crystal, space group, case, theory, remark, result
triclinic Ag1 O8 P2 Pt1, "P-1, No. 2", -, r2SCAN, -, elastic tensor component C44 30.7 GPa; elastic tensor component C55 36.6 GPa; elastic tensor component C66 53.3 GPa; elastic tensor component C14 22.6 GPa; elastic tensor component C15 19.5 GPa; elastic tensor component C16 12.6 GPa
cubic CaTa2O6, -, -, HSE06, -, ion-clamped dielectric constant 4.50; real part of the refractive index 2.12; linear birefringence 0.000; below-bandgap Fresnel reflectance 0.129; electronic part of the polarisability (αel) 15.1 Å³ per formula unit
monoclinic Ag2 Au6 In1, "C2/m, No. 12", -, r2SCAN, -, Fermi-level DOS including spin-orbit effects 0.28 per eV per atom
In3Ga5Se4S4, P1, -, r²SCAN+D3(BJ), -, calculated maximum bandgap in the neighbourhood of the Fermi energy 1.356 eV; calculated energy gap between occupied and unoccupied states 1.356 eV
KAcSiO4, Pnma, (210) surface, r2SCAN, -, surface formation energy 0.82 J/m²
triclinic As4 O11 Yb4, "P1, No. 1", -, r2SCAN, -, shortest As–O distance 1.69 Å; shortest Yb–O distance 2.21 Å
monoclinic Al2 Pd8 Sn1, "C2/m, No. 12", -, r2SCAN, -, elastic tensor component C46 5.8 GPa
trigonal In3 Pd2, "P-3m1, No. 164", "-2.4% biaxial strain in the (0001) plane, other dimensions held", SCAN, -, mean density of states in a window of roughly ±0.2 eV centred on EF 0.246 states/eV per atom
MgGe2O5, P-1, holes, HSE06+SOC, -, Seebeck coefficient S at T = 600 K and doping concentration 1e+18 cm⁻³ 774 uV/K; Seebeck coefficient S at T = 600 K and doping concentration 1e+19 cm⁻³ 576 uV/K; Seebeck coefficient S at T = 600 K and doping concentration 1e+20 cm⁻³ 378 uV/K; Seebeck coefficient S at T = 600 K and doping concentration 1e+21 cm⁻³ 185 uV/K
BaNpO2(PO4)·H2O, P21/c, -, r2SCAN, -, energy above the convex hull 0.0 meV atom⁻¹; cohesive energy of the solid 5.49 eV per atom; mass per unit volume 5.51 g/cm^3; SOC-corrected formation energy -2.635 eV per atom
trigonal Br6 Ca1 Na1 U1, "P-31c, No. 163", -, HSE06, -, maximum absolute local magnetic moment on U (atomic-sphere integration) 2.79 μB
monoclinic Li2Sn(OH)6·2H2O, "P21/c, No. 14", at 300 K, r²SCAN+rVV10, -, "a-axis lattice thermal conductivity of a single 100 nm grain 5.2 W/m·K; κL along b in a single 100 nm grain 2.6 W/m·K; single-grain lattice thermal conductivity κl (c axis, 100 nm grain) 4.7 W/m·K"
hexagonal Ti2GaC (0001) on a monoclinic Ni3Sn4 (100) substrate, -, -, r²SCAN+rVV10, -, shortest nearest-neighbor distance across the interface 2.32 Å
cubic lead sulfide (100)/cubic strontium zirconate (100) heterojunction, -, -, r²SCAN+rVV10 with HSE06 band edges, -, band offset VBM(PbS) − VBM(SrZrO3) 1.99 eV
rhombohedral Cd1 N3 O6 Tl1, "R3, No. 146", -, r2SCAN, -, ratio of bulk to shear moduli (K/G) 2.55; speed of longitudinal sound waves 3.37 km/s; shear-wave speed cs 1.71 km/s; average elastic wave velocity vm 1.92 km/s; Debye temperature TD 237 K; minimum lattice contribution to the thermal conductivity 0.65 W/m·K
"P-4m2 InGaAs2(112) [zincblende (110)] on P-4m2 InGaP2(112) [zincblende (110)], fit 2", -, -, r²SCAN+rVV10 with dielectric-dependent hybrid r²SCAN band edges, not checked against measurements, band offset VBM(InGaAs2) − VBM(InGaP2) 0.50 eV; band offset CBM(InGaAs2) − CBM(InGaP2) -0.81 eV